| compound | symmetry | case | theory | result | experimental value |
|---|---|---|---|---|---|
| Heusler GaNi2Ti | - | - | LDA | bulk modulus B 205 GPa | - |
| SnCdSb2 | R3m, #160 | -4.5% isotropic strain within the (0001) plane | PBE | calculated bandgap energy 0.0 eV | - |
| BaCuTeF | P4/nmm | - | r2SCAN | density 6.27 g/cm3; energy relative to the most stable decomposition products -10 meV atom⁻¹; cohesive energy of the solid 4.41 eV per atom | - |
| TaZr2CN2 | I4/mmm, #139 | - | r2SCAN | cell volume per atom 12 Å3/atom | - |
| Pd2Ir2Co | P-3m1, #164 | - | r2SCAN | density 15.64 g/cm3; cohesive energy of the solid 5.42 eV per atom; density of states at the Fermi level 0.937 per eV per atom | - |
| alpha-calcium difluoride | - | -1% isotropic strain within the (001) plane | HSE06 | calculated bandgap energy 9.5 eV | unstrained CaF2 (Fm-3m): band gap = 12.6 eV |
| AlIr2Nb | P4/mmm, #123 | - | WC | DOS near E_F (about ±0.2 eV) 0.461 states/eV per atom; average Fermi velocity 6.679 10⁵ m/s | - |
| body-centered cubic elemental lithium | - | - | PBEsol | electrical resistivity at 300 K 11 micro-ohm cm | resistivity = 8.5 μΩ cm (bcc, 273 K, limit for highest purity, annealed) |
| CrB-type nickel monoboride | - | - | r2SCAN | electron-phonon coupling constant λ 0.229; mean free path of electrons at 300 K 12.09 nm | - |
| Ta2NiSe7 | C2/m, #12 | - | r2SCAN+rVV10 | net spin moment 0.0 μ_B/atom | - |
| Rb2N3Br | I4/mmm, #139 | - | r2SCAN | net spin moment 0.0 μ_B/atom | - |
| rock salt cadmium(II) telluride | - | - | PBE | DOS near E_F (about ±0.2 eV) 0.450 states/eV per atom; average Fermi velocity 5.522 10⁵ m/s; energy difference ΔE with respect to the zincblende phase 175.3 meV atom⁻¹ | - |
| O'3-NaNiO2 | C2/m | - | r2SCANh | E_g (r2SCANh) 1.57 eV; offset of the lowest direct bandgap above the fundamental bandgap with the r2SCANh hybrid functional 0.31 eV | - |
| MoAgIrRu | P3m1, #156 | - | PBEsol | bulk modulus B 249 GPa | - |
| Cu3AgBaSe3 | Cmcm, #63 | - | r2SCAN | density 6.47 g/cm3; energy relative to the most stable decomposition products 16 meV atom⁻¹; cohesive energy of the solid 3.72 eV per atom | - |
| VZrC2 | R-3m, #166 | - | PBE | cell volume per atom 11 Å3/atom | - |